Computed values

Q: What does PBEsol give for Zr3In in P63/mmc?
A: The conventional cell volume is 173.0 Å³ and the number of formula units Z is 2.

Task: estimate the r2SCAN result for Pb2SnS2Te in P-3m1, No. 164.
Answer: conventional cell volume 170.7 Å³, number of atoms in the cell 6 and volume per atom 28.44 Å³

Task: estimate the PET-MAD-S 1.6 (machine-learned potential) result for ScZr2Cu3Al3 in Amm2, No. 38.
Answer: conventional cell volume 297.1 Å³ and number of formula units Z 2

Q: What does r2SCAN give for Ti2SiC in P4/mmm, No. 123?
A: The conventional cell volume (4 atoms) is 53.15 Å³.

Q: What does r2SCAN give for LiScPd2 in Fm-3m, No. 225?
A: The conventional cell volume (Z = 4) is 251.4 Å³.

Q: What does r2SCAN+rVV10 give for scandium disilicate (Sc2Si2O7) in P-1, No. 2?
A: The conventional cell volume is 469.9 Å³ and the number of formula units Z is 4.

Q: What does r2SCAN+D3(BJ) give for ZrTa2S2Se4 in P3m1, No. 156?
A: The conventional cell volume is 206.0 Å³, the number of atoms in the cell is 9 and the volume per atom is 22.89 Å³.

Q: What does r2SCAN give for Nd2Al3Ge4 in Cmce?
A: The conventional cell volume is 725.4 Å³ and the number of formula units Z is 4.